DFT results

formula  space group  method  remark  net magnetic moment per formula unit [μB]
SiC  P-3m1  r2SCAN+rVV10  -  0.00
CaMnFeGe2  I-4m2, no. 119  r²SCAN  -  0.00
Ba2CuNiO4  C2/m  LDA+U  another spin order may be lower  1.00
Mg2RhSb  Fm-3m, no. 225  r²SCAN  -  0.00
tetragonal Fe2B  I4/mcm  MS2  -  4.16
FePt4Mn4  I4/mmm  PBEsol  doubtful; another spin order may be lower  4.93
K2NiF4-type barium orthoplumbate  -  r²SCAN  -  0.00
MnCoSi4  C2/m, no. 12  r²SCAN  -  0.00
CrZrF6  Fm-3m, no. 225  PBEsol  another spin order may be lower  4.0
distrontium cerium oxide  Pbam, no. 55  r2SCAN+U  -  0.00
NaIn2Sn3  P-3m1, no. 164  r2SCAN+rVV10  -  0.00
Fe5Rh3  Im-3m, no. 229  TM  -  18.03